DFT results

| Compound | Symmetry | Theory | Result |
|---|---|---|---|
| tetragonal Hf3NbO8 | P-4m2 | MACE-MPA-0 (machine-learned potential) | cell volume (Z = 1) 134.2 Å³; volume per atom 11.18 Å³ |
| orthorhombic Na2HgBr3Cl | Amm2 | DFT-LDA | unit-cell volume 372.4 Å³; number of atoms in the cell 14 |
| orthorhombic Sc4AlInN6 | Cmmm | GGA-PBE | cell volume (24 atoms) 272.0 Å³ |
| monoclinic Eu3Cu2Se4 | C2/c | r²SCAN | volume of the conventional unit cell (Z = 4) 880.6 Å³ |